First-principles data

r²SCAN predicts that Al₅Fe₂Ga₃ (P4/nmm) has a maximum atomic magnetic moment μ_max of 1.04 μ_B, a μ_0M_s of 0.00 T, an unsigned degree of spin polarisation at E_F of 0.00 % and an E(lowest non-FM order) − E(FM) of -16 meV per magnetic atom.
r²SCAN predicts that CN₂Ti₂V (I4/mmm) has a maximum atomic magnetic moment μ_max of 0.67 μ_B, a μ_0M_s of 0.00 T, an unsigned degree of spin polarisation at E_F of 0.00 % and an E(lowest non-FM order) − E(FM) of -26 meV per magnetic atom.
r2SCANh predicts that LiNi₂O₄ (Imma) (remark: the magnetic order is undecided) has a maximum atomic magnetic moment μ_max of 0.87 μ_B, a μ_0M_s of 0.18 T and an E(lowest non-FM order) − E(FM) of 0.0 meV per magnetic atom.
r2SCAN+U predicts that O₅SrV₂ (Cccm) has a maximum atomic magnetic moment μ_max of 1.49 μ_B, a μ_0M_s of 0.19 T and an E(lowest non-FM order) − E(FM) of 1 meV per magnetic atom.